According to r2SCAN, cubic Co6W6C [Fd-3m] has an isochoric heat capacity (50 K) of 74 J/(mol K), an isochoric heat capacity (100 K) of 181 J/(mol K), an isochoric heat capacity (200 K) of 263 J/(mol K), an isochoric heat capacity (298 K) of 291 J/(mol K), an isochoric heat capacity (600 K) of 315 J/(mol K) and an isochoric heat capacity (1000 K) of 321 J/(mol K).
At the r2SCAN level, monoclinic Nb2BaN4 [Cc] shows an isochoric heat capacity (50 K) of 32.9 J/(mol K), an isochoric heat capacity (100 K) of 65.1 J/(mol K), an isochoric heat capacity (200 K) of 106.4 J/(mol K), an isochoric heat capacity (298 K) of 130.9 J/(mol K), an isochoric heat capacity (600 K) of 160.3 J/(mol K) and an isochoric heat capacity (1000 K) of 168.7 J/(mol K).
At the r2SCAN+U level, monoclinic AgFeSe2O8 [C2/m] shows an isochoric heat capacity (50 K) of 54 J/(mol K), an isochoric heat capacity (100 K) of 112 J/(mol K), an isochoric heat capacity (200 K) of 184 J/(mol K), an isochoric heat capacity (298 K) of 223 J/(mol K), an isochoric heat capacity (600 K) of 272 J/(mol K) and an isochoric heat capacity (1000 K) of 289 J/(mol K).
At the r2SCAN level, cubic Sn2Ag3Si3P6 [I-43m] shows an isochoric heat capacity (50 K) of 91 J/(mol K), an isochoric heat capacity (100 K) of 175 J/(mol K), an isochoric heat capacity (200 K) of 267 J/(mol K), an isochoric heat capacity (298 K) of 305 J/(mol K), an isochoric heat capacity (600 K) of 337 J/(mol K) and an isochoric heat capacity (1000 K) of 344 J/(mol K).
At the r2SCAN level, orthorhombic Nd2LiHO3 [Immm] shows an isochoric heat capacity (50 K) of 21.0 J/(mol K), an isochoric heat capacity (100 K) of 56.0 J/(mol K), an isochoric heat capacity (200 K) of 102.9 J/(mol K), an isochoric heat capacity (298 K) of 126.7 J/(mol K), an isochoric heat capacity (600 K) of 156.1 J/(mol K) and an isochoric heat capacity (1000 K) of 166.6 J/(mol K).
At the r2SCAN+rVV10 level, tetragonal In2BaSe4 [I422] shows an isochoric heat capacity (50 K) of 81.2 J/(mol K), an isochoric heat capacity (100 K) of 132.3 J/(mol K), an isochoric heat capacity (200 K) of 161.0 J/(mol K), an isochoric heat capacity (298 K) of 168.0 J/(mol K), an isochoric heat capacity (600 K) of 172.9 J/(mol K) and an isochoric heat capacity (1000 K) of 174.3 J/(mol K).
According to r2SCAN, trigonal BiBaAsO6 [P312] has an isochoric heat capacity (50 K) of 36.9 J/(mol K), an isochoric heat capacity (100 K) of 75.6 J/(mol K), an isochoric heat capacity (200 K) of 135.0 J/(mol K), an isochoric heat capacity (298 K) of 171.0 J/(mol K), an isochoric heat capacity (600 K) of 207.9 J/(mol K) and an isochoric heat capacity (1000 K) of 217.8 J/(mol K).
According to r2SCAN, orthorhombic Rb3Al2P3O12 [Cmc21] has an isochoric heat capacity (50 K) of 102 J/(mol K), an isochoric heat capacity (100 K) of 178 J/(mol K), an isochoric heat capacity (200 K) of 272 J/(mol K), an isochoric heat capacity (298 K) of 336 J/(mol K), an isochoric heat capacity (600 K) of 432 J/(mol K) and an isochoric heat capacity (1000 K) of 472 J/(mol K).
According to r2SCAN, monoclinic La2GeS5 [P21/c] has an isochoric heat capacity (50 K) of 53.6 J/(mol K), an isochoric heat capacity (100 K) of 114.4 J/(mol K), an isochoric heat capacity (200 K) of 165.6 J/(mol K), an isochoric heat capacity (298 K) of 182.4 J/(mol K), an isochoric heat capacity (600 K) of 195.2 J/(mol K) and an isochoric heat capacity (1000 K) of 197.6 J/(mol K).
According to r2SCAN, RbScS2 [R-3m] has an isochoric heat capacity (50 K) of 26.0 J/(mol K), an isochoric heat capacity (100 K) of 58.4 J/(mol K), an isochoric heat capacity (200 K) of 84.8 J/(mol K), an isochoric heat capacity (298 K) of 92.4 J/(mol K), an isochoric heat capacity (600 K) of 98.0 J/(mol K) and an isochoric heat capacity (1000 K) of 99.2 J/(mol K).
According to r2SCAN+rVV10, SrCaSe2 [R-3m] has an isochoric heat capacity (50 K) of 35.2 J/(mol K), an isochoric heat capacity (100 K) of 72.4 J/(mol K), an isochoric heat capacity (200 K) of 91.6 J/(mol K), an isochoric heat capacity (298 K) of 96.0 J/(mol K), an isochoric heat capacity (600 K) of 98.8 J/(mol K) and an isochoric heat capacity (1000 K) of 99.6 J/(mol K).
At the r2SCAN+rVV10 level, montroydite (mercuric oxide) (HgO) [Pnma] shows an isochoric heat capacity (50 K) of 19.2 J/(mol K), an isochoric heat capacity (100 K) of 28.2 J/(mol K), an isochoric heat capacity (200 K) of 37.6 J/(mol K), an isochoric heat capacity (298 K) of 42.8 J/(mol K), an isochoric heat capacity (600 K) of 47.8 J/(mol K) and an isochoric heat capacity (1000 K) of 49.0 J/(mol K). Experimentally, HgO (Pnma) has a heat capacity of 44.1 J/(mol K) (montroydite, 298.15 K).
At the r2SCAN+rVV10 level, monoclinic InAgTeS [Cc] shows an isochoric heat capacity (50 K) of 45.2 J/(mol K), an isochoric heat capacity (100 K) of 71.2 J/(mol K), an isochoric heat capacity (200 K) of 89.6 J/(mol K), an isochoric heat capacity (298 K) of 94.8 J/(mol K), an isochoric heat capacity (600 K) of 98.4 J/(mol K) and an isochoric heat capacity (1000 K) of 99.2 J/(mol K).
At the r2SCAN level, monoclinic Zn2Ba2As2O [C2/m] shows an isochoric heat capacity (50 K) of 67.2 J/(mol K), an isochoric heat capacity (100 K) of 122.5 J/(mol K), an isochoric heat capacity (200 K) of 156.8 J/(mol K), an isochoric heat capacity (298 K) of 165.9 J/(mol K), an isochoric heat capacity (600 K) of 172.2 J/(mol K) and an isochoric heat capacity (1000 K) of 173.6 J/(mol K).
According to r2SCAN, triclinic Ag2VO6As [P-1] has an isochoric heat capacity (50 K) of 56 J/(mol K), an isochoric heat capacity (100 K) of 100 J/(mol K), an isochoric heat capacity (200 K) of 158 J/(mol K), an isochoric heat capacity (298 K) of 190 J/(mol K), an isochoric heat capacity (600 K) of 229 J/(mol K) and an isochoric heat capacity (1000 K) of 241 J/(mol K).
According to r2SCAN+rVV10, monoclinic HgAg2SiTeS3 [Cm] has an isochoric heat capacity (50 K) of 80.0 J/(mol K), an isochoric heat capacity (100 K) of 125.6 J/(mol K), an isochoric heat capacity (200 K) of 167.2 J/(mol K), an isochoric heat capacity (298 K) of 182.4 J/(mol K), an isochoric heat capacity (600 K) of 194.4 J/(mol K) and an isochoric heat capacity (1000 K) of 197.6 J/(mol K).